## MoCoN2 [P63/mmc, #194], double counting: fixed, bands: r2scan, kelvin: 600
r2SCAN+DMFT at 600 K with a fixed double counting, paramagnetic results
paramagnet's gap by DMFT: 0.0 eV
paramagnet's largest lasting local moment along one axis by DMFT: 0.79 μB
largest instantaneous local moment along one axis by DMFT: 1.66 μB

## MoVSc [Imma, #74]
PBEsol+DMFT at 600 K with a fixed double counting, paramagnetic results
paramagnet's gap by DMFT: 0.0 eV
mass enhancement by DMFT: 1.30
electronic heat capacity coefficient γ by DMFT, per formula unit: 21.2 mJ/(mol K²)
largest instantaneous local moment along one axis by DMFT: 2.02 μB
paramagnet's largest lasting local moment along one axis by DMFT: 0.60 μB

## Mo3NiTe3 [C2/m, #12], u: 8.0, double counting: fixed, bands: r2scan, kelvin: 600
r2SCAN+DMFT at 600 K with U = 8 eV and a fixed double counting, paramagnetic results
paramagnet's gap by DMFT: 0.0 eV
paramagnet's largest lasting local moment along one axis by DMFT: 0.81 μB
largest instantaneous local moment along one axis by DMFT: 1.74 μB

## Al2Mn4MoTa [P4/mmm, #123], double counting: fixed, bands: pbesol, kelvin: 600
PBEsol+DMFT at 600 K with a fixed double counting, paramagnetic results
paramagnet's gap by DMFT: 0.0 eV
mass enhancement by DMFT: 2.34
electronic heat capacity coefficient γ by DMFT, per formula unit: 69.0 mJ/(mol K²)
paramagnet's largest lasting local moment along one axis by DMFT: 1.18 μB
largest instantaneous local moment along one axis by DMFT: 2.31 μB

## L11 CuNi
PBEsol+DMFT at 600 K with a fixed double counting, paramagnetic results
paramagnet's gap by DMFT: 0.0 eV
mass enhancement by DMFT: 1.81
electronic heat capacity coefficient γ by DMFT, per formula unit: 7.8 mJ/(mol K²)
largest instantaneous local moment along one axis by DMFT: 1.00 μB
paramagnet's largest lasting local moment along one axis by DMFT: 0.22 μB

## MgCoO2 [P21/m], u: 10.7, double counting: following, bands: pbesol, kelvin: 600
PBEsol+DMFT at 600 K with U = 10.7 eV, paramagnetic results
paramagnet's gap by DMFT: 5.0 eV
paramagnet's largest lasting local moment along one axis by DMFT: 2.91 μB
largest instantaneous local moment along one axis by DMFT: 2.92 μB

## Al2Ru3Si4 [Cmcm, #63], u: 7.2, j: 0.82, double counting: fixed, bands: pbesol, kelvin: 600
PBEsol+DMFT at 600 K with U = 7.2 eV, J = 0.82 eV and a fixed double counting, paramagnetic results
paramagnet's gap by DMFT: 0.0 eV
mass enhancement by DMFT: 1.11
electronic heat capacity coefficient γ by DMFT, per formula unit: 5.9 mJ/(mol K²)
paramagnet's largest lasting local moment along one axis by DMFT: 0.04 μB
largest instantaneous local moment along one axis by DMFT: 1.444 μB

## PtPdCo6 [P4/mmm, #123]
r2SCAN+DMFT at 600 K with a fixed double counting, paramagnetic results
paramagnet's gap by DMFT: 0.0 eV
largest instantaneous local moment along one axis by DMFT: 1.67 μB
paramagnet's largest lasting local moment along one axis by DMFT: 0.95 μB

## Ni2Li7N3 [P-3m1, #164], double counting: fixed, bands: r2scan, kelvin: 600
r2SCAN+DMFT at 600 K with a fixed double counting, paramagnetic results
paramagnet's gap by DMFT: 0.0 eV
paramagnet's largest lasting local moment along one axis by DMFT: 0.52 μB
largest instantaneous local moment along one axis by DMFT: 1.08 μB

## Pd13Te3 [Fd-3m, #227]
r2SCAN+DMFT at 600 K with a fixed double counting, paramagnetic results
paramagnet's gap by DMFT: 0.0 eV
mass enhancement by DMFT: 1.05
largest instantaneous local moment along one axis by DMFT: 0.65 μB
paramagnet's largest lasting local moment along one axis by DMFT: 0.03 μB

## Cu3O4 [P21/c, #14], double counting: following, bands: pbesol, kelvin: 600
PBEsol+DMFT at 600 K, paramagnetic results
paramagnet's gap by DMFT: 0.0 eV
mass enhancement by DMFT: 1.55
electronic heat capacity coefficient γ by DMFT, per formula unit: 12.9 mJ/(mol K²)
paramagnet's largest lasting local moment along one axis by DMFT: 0.21 μB
largest instantaneous local moment along one axis by DMFT: 0.86 μB

## Mn2LaSi2 [I4/mmm, #139], double counting: fixed, kelvin: 600
r2SCAN+DMFT at 600 K with a fixed double counting, paramagnetic results
paramagnet's gap by DMFT: 0.0 eV
paramagnet's largest lasting local moment along one axis by DMFT: 2.68 μB
largest instantaneous local moment along one axis by DMFT: 3.09 μB

## GaPd4Ni3 [Im-3m, #229], double counting: fixed, bands: r2scan, kelvin: 600
r2SCAN+DMFT at 600 K with a fixed double counting, paramagnetic results
paramagnet's gap by DMFT: 0.0 eV
paramagnet's largest lasting local moment along one axis by DMFT: 0.50 μB
largest instantaneous local moment along one axis by DMFT: 1.03 μB

## PdGe2 [Pnnm, #58]
r2SCAN+DMFT at 600 K with a fixed double counting, paramagnetic results
paramagnet's gap by DMFT: 0.0 eV
mass enhancement by DMFT: 1.01
electronic heat capacity coefficient γ by DMFT, per formula unit: 2.5 mJ/(mol K²)
largest instantaneous local moment along one axis by DMFT: 0.79 μB
paramagnet's largest lasting local moment along one axis by DMFT: 0.01 μB

## PdCo2Y2 [I4/mmm, #139], double counting: fixed, bands: r2scan, kelvin: 600
r2SCAN+DMFT at 600 K with a fixed double counting, paramagnetic results
paramagnet's gap by DMFT: 0.0 eV
paramagnet's largest lasting local moment along one axis by DMFT: 0.68 μB
largest instantaneous local moment along one axis by DMFT: 1.50 μB

## NiAl3O4(OH)4 [P-1], double counting: following, kelvin: 600
PBEsol+DMFT at 600 K, paramagnetic results
paramagnet's gap by DMFT: 0.9 eV
paramagnet's largest lasting local moment along one axis by DMFT: 1.00 μB
largest instantaneous local moment along one axis by DMFT: 1.34 μB